First-principles data

Calculations on Y₃Mg₃Ir₂Al intermetallic (P-62m) with r2SCAN yield a hull distance of 102 meV atom⁻¹, a crystal binding energy relative to isolated atoms of 4.44 eV/atom, an electronic DOS g(EF) of 0.53 per eV per atom, a γ_band of 11.25 mJ/(mol K²), a ρ_calc of 6.48 g/cm^3 and a formation energy E_f calculated with spin–orbit coupling (SOC) of -0.506 eV/atom.
Calculations on the yttrium scandium aluminum nitride Y₂Sc₄Al₃N₃ (C2/c) with r2SCAN yield a hull distance of 68 meV atom⁻¹, a crystal binding energy relative to isolated atoms of 5.41 eV/atom, an electronic DOS g(EF) of 0.21 per eV per atom, a γ_band of 5.8 mJ/(mol K²) and a ρ_calc of 3.96 g/cm^3.
With r2SCAN, we obtain for Ba6IrAg (P-31c) a hull distance of 23 meV atom⁻¹, a crystal binding energy relative to isolated atoms of 2.97 eV/atom, an electronic DOS g(EF) of 0.76 per eV per atom, a γ_band of 14.40 mJ/(mol K²), a ρ_calc of 4.50 g/cm^3 and a formation energy E_f calculated with spin–orbit coupling (SOC) of -0.174 eV/atom.
Calculations on the yttrium rhenium carbide Y₂ReC₂ (Pnma) with r2SCAN yield a hull distance of 0.0 meV atom⁻¹, a crystal binding energy relative to isolated atoms of 6.75 eV/atom, an electronic DOS g(EF) of 0.38 per eV per atom, a γ_band of 4.50 mJ/(mol K²), a ρ_calc of 7.75 g/cm^3 and a formation energy E_f calculated with spin–orbit coupling (SOC) of -0.539 eV/atom.
With r2SCAN, we obtain for La2Ni3AlSi4 (P-4m2) a hull distance of 35 meV atom⁻¹, a crystal binding energy relative to isolated atoms of 5.17 eV/atom, an electronic DOS g(EF) of 0.39 per eV per atom, a γ_band of 9.2 mJ/(mol K²) and a ρ_calc of 5.91 g/cm^3.
Calculations on the potassium thallium plutonium selenide K₄TlPu₃Se₈ (R-3m) with r2SCAN+rVV10 yield a hull distance of 28 meV atom⁻¹, a crystal binding energy relative to isolated atoms of 3.98 eV/atom, an electronic DOS g(EF) of 0.98 per eV per atom, a γ_band of 37.0 mJ/(mol K²), a ρ_calc of 5.98 g/cm^3 and a formation energy E_f calculated with spin–orbit coupling (SOC) of -1.546 eV/atom.
Calculations on Y₃RuIr₂ intermetallic (P-3m1) with r2SCAN yield a hull distance of 21 meV atom⁻¹, a crystal binding energy relative to isolated atoms of 6.19 eV/atom, an electronic DOS g(EF) of 0.36 per eV per atom, a γ_band of 5.10 mJ/(mol K²), a ρ_calc of 10.54 g/cm^3 and a formation energy E_f calculated with spin–orbit coupling (SOC) of -0.690 eV/atom.
With r2SCAN, we obtain for TaPt₆Cu intermetallic (P4/mmm) a hull distance of 0.0 meV atom⁻¹, a crystal binding energy relative to isolated atoms of 6.25 eV/atom, an electronic DOS g(EF) of 0.79 per eV per atom, a γ_band of 14.88 mJ/(mol K²), a ρ_calc of 19.56 g/cm^3 and a formation energy E_f calculated with spin–orbit coupling (SOC) of -0.488 eV/atom.
Calculations on Nb₆RhPt₅ intermetallic (Immm) with r2SCAN yield a hull distance of 0.0 meV atom⁻¹, a crystal binding energy relative to isolated atoms of 6.72 eV/atom, an electronic DOS g(EF) of 0.56 per eV per atom, a γ_band of 15.7 mJ/(mol K²), a ρ_calc of 14.1 g/cm^3 and a formation energy E_f calculated with spin–orbit coupling (SOC) of -0.679 eV/atom.
With r2SCAN, we obtain for the palladium tin selenide Pd₈Sn₂Se (C2/m) a hull distance of 62 meV atom⁻¹, a crystal binding energy relative to isolated atoms of 4.18 eV/atom, an electronic DOS g(EF) of 0.39 per eV per atom, a γ_band of 10.1 mJ/(mol K²), a ρ_calc of 10.67 g/cm^3 and a formation energy E_f calculated with spin–orbit coupling (SOC) of -0.373 eV/atom.
With r2SCAN+rVV10, we obtain for Pd₃In₂Bi₂ intermetallic (R-3m) a hull distance of 54 meV atom⁻¹, a crystal binding energy relative to isolated atoms of 3.76 eV/atom, an electronic DOS g(EF) of 0.39 per eV per atom, a γ_band of 6.44 mJ/(mol K²), a ρ_calc of 10.63 g/cm^3 and a formation energy E_f calculated with spin–orbit coupling (SOC) of -0.357 eV/atom.
Calculations on Cr₆C₂N (P-31m) with r2SCAN yield a hull distance of 76 meV atom⁻¹, a crystal binding energy relative to isolated atoms of 4.67 eV/atom, an electronic DOS g(EF) of 0.54 per eV per atom, a γ_band of 11.34 mJ/(mol K²) and a ρ_calc of 6.29 g/cm^3.
With r2SCAN, we obtain for La₃Ir₄Sn₄ intermetallic (I-43m) a hull distance of 137 meV atom⁻¹, a crystal binding energy relative to isolated atoms of 5.50 eV/atom, an electronic DOS g(EF) of 0.16 per eV per atom, a γ_band of 4.3 mJ/(mol K²), a ρ_calc of 10.49 g/cm^3 and a formation energy E_f calculated with spin–orbit coupling (SOC) of -0.643 eV/atom.
With r2SCAN, we obtain for Sr₂Ca₆RhAg intermetallic (Fm-3m) a hull distance of 24 meV atom⁻¹, a crystal binding energy relative to isolated atoms of 2.61 eV/atom, an electronic DOS g(EF) of 0.53 per eV per atom, a γ_band of 12.5 mJ/(mol K²) and a ρ_calc of 2.67 g/cm^3.
With r2SCAN+rVV10, we obtain for the tin iridium selenide SnIrSe₃ (P2₁/m) a hull distance of 101 meV atom⁻¹, a crystal binding energy relative to isolated atoms of 4.20 eV/atom, an electronic DOS g(EF) of 0.34 per eV per atom, a γ_band of 4.05 mJ/(mol K²), a ρ_calc of 7.92 g/cm^3 and a formation energy E_f calculated with spin–orbit coupling (SOC) of -0.363 eV/atom.
With r2SCAN, we obtain for Ba₂Ag₄Sn₃Bi intermetallic (P-4m2) a hull distance of 52 meV atom⁻¹, a crystal binding energy relative to isolated atoms of 3.17 eV/atom, an electronic DOS g(EF) of 0.47 per eV per atom, a γ_band of 11.2 mJ/(mol K²), a ρ_calc of 7.67 g/cm^3 and a formation energy E_f calculated with spin–orbit coupling (SOC) of -0.404 eV/atom.
With r2SCAN, we obtain for the copper manganese aluminum selenide Cu₂MnAlSe₄ (I-42m) a hull distance of 8 meV atom⁻¹, a crystal binding energy relative to isolated atoms of 3.75 eV/atom, an electronic DOS g(EF) of 0.41 per eV per atom, a γ_band of 7.76 mJ/(mol K²) and a ρ_calc of 4.94 g/cm^3.
Calculations on Ba5Pd2Zn5 (C2/m) with r2SCAN yield a hull distance of 57 meV atom⁻¹, a crystal binding energy relative to isolated atoms of 2.47 eV/atom, an electronic DOS g(EF) of 0.69 per eV per atom, a γ_band of 19.4 mJ/(mol K²) and a ρ_calc of 5.38 g/cm^3.
Calculations on PdAu₃Zn₈ intermetallic (P1) with r2SCAN yield a hull distance of 82 meV atom⁻¹, a crystal binding energy relative to isolated atoms of 2.36 eV/atom, an electronic DOS g(EF) of 0.25 per eV per atom, a γ_band of 7.2 mJ/(mol K²), a ρ_calc of 10.55 g/cm^3 and a formation energy E_f calculated with spin–orbit coupling (SOC) of -0.189 eV/atom.
With r2SCAN, we obtain for SrCa₃Ni intermetallic (Pm-3m) a hull distance of 46 meV atom⁻¹, a crystal binding energy relative to isolated atoms of 2.55 eV/atom, an electronic DOS g(EF) of 0.51 per eV per atom, a γ_band of 6.05 mJ/(mol K²) and a ρ_calc of 2.44 g/cm^3.
Calculations on the hafnium titanium germanide HfTiGe₄ (Amm2) with r2SCAN yield a hull distance of 52 meV atom⁻¹, a crystal binding energy relative to isolated atoms of 4.86 eV/atom, an electronic DOS g(EF) of 0.27 per eV per atom, a γ_band of 3.78 mJ/(mol K²), a ρ_calc of 8.44 g/cm^3 and a formation energy E_f calculated with spin–orbit coupling (SOC) of -0.435 eV/atom.
With r2SCAN+U, we obtain for the cerium titanium oxide Ce₃TiO₇ (Cmcm) a hull distance of 31 meV atom⁻¹, an electronic DOS g(EF) of 1.11 per eV per atom, a γ_band of 28.7 mJ/(mol K²) and a ρ_calc of 6.28 g/cm^3.
Calculations on FeCo5Ga4 (P4/mmm) with r2SCAN yield a hull distance of 14 meV atom⁻¹, a crystal binding energy relative to isolated atoms of 4.17 eV/atom, an electronic DOS g(EF) of 0.26 per eV per atom, a γ_band of 6.0 mJ/(mol K²) and a ρ_calc of 8.98 g/cm^3.
With r2SCAN+rVV10, we obtain for SnSb₂Te₄ (Cmcm) a hull distance of 57 meV atom⁻¹, a crystal binding energy relative to isolated atoms of 2.84 eV/atom, an electronic DOS g(EF) of 0.005 per eV per atom, a γ_band of 0.077 mJ/(mol K²), a ρ_calc of 6.29 g/cm^3 and a formation energy E_f calculated with spin–orbit coupling (SOC) of -0.110 eV/atom. In the lab, SnSb2Te4 (R-3m) shows a formation enthalpy of -140.4 kJ/mol (298 K, EMF). In the lab, SnSb2Te4 (trigonal, R-3m) shows a density of 6.493 g/cm³ (calculated from lattice parameters).